Simulation summary

* triclinic Hf2ON2 in P1: r2SCAN meta-GGA energy above hull 1 meV/atom, cohesive energy 7.50 eV/atom, density 10.49 g/cm³, formation energy with spin-orbit coupling -2.462 eV/atom